## L12 LiAl$_3$
PBE+D3 results
isotropic shear modulus: 49.8 GPa
isotropic Young's modulus: 121 GPa
isotropic Poisson's ratio: 0.217
elastic constant C11: 146 GPa
elastic constant C12: 34.1 GPa
elastic constant C13: 34.1 GPa